formula  symmetry  functional  S_298.15 [J/(mol K)]
H$_{6}$RhY  R-3m, No. 166  PBEsol  105.84